| Crystal | Space group | System | Theory | Remark | Result |
|---|---|---|---|---|---|
| anatase titanium dioxide | I4_1/amd | point defect Ce_Ti | r²SCAN with HSE06 band edges | - | transition level above valence band (+1/0) 0.74 eV; transition level below conduction band (+1/0) 2.89 eV |
| Ag2SiTe3 | Cc | Si vacancy | r²SCAN+rVV10 with HSE06 band edges | - | transition level above valence band (0/-1) 0.35 eV; transition level below conduction band (0/-1) 0.76 eV; transition level above valence band (-1/-2) 0.48 eV; transition level below conduction band (-1/-2) 0.63 eV |
| m-hafnium oxide | - | Y_Hf-F_O complex | DFT-r2SCAN | at or just beyond a band edge in HSE06 | transition level above valence band (-1/-2) 4.93 eV |
| wurtzite BeO | P63mc | B on Be's site next to B on Be's site | PBE0 | the host may rearrange around B_Be–B_Be(-4); B_Be–B_Be(-4) may not be converged; B_Be–B_Be(-6) has rearranged away from the named sites; some electrons of B_Be–B_Be(-6) may be the host's own; B_Be–B_Be(-6) may not be converged | transition level above valence band (-4/-6) 9.37 eV |
| CuHg2AlS4 | I-4 | point defect Hg_Cu | r²SCAN with HSE06 band edges | further charges may be stable | transition level above valence band (+1/0) 1.33 eV; transition level below conduction band (+1/0) 0.01 eV |
| lanthanum niobate | I4_1/a | point defect La_i | DFT-HSE06 | - | transition level above valence band (+3/+2) 3.47 eV; transition level below conduction band (+3/+2) 2.31 eV |
| Sr2CaBN3 | P4/mmm | Be on B's site | r²SCAN with HSE06 band edges | - | transition level above valence band (0/-1) 0.00 eV; transition level below conduction band (0/-1) 1.70 eV |
| alpha-quartz silica | - | point defect S_O | DFT-HSE06 | S_O(+2) may not be converged; the host may rearrange around S_O(+2) | transition level above valence band (+2/+1) 0.05 eV; transition level below conduction band (+2/+1) 7.74 eV |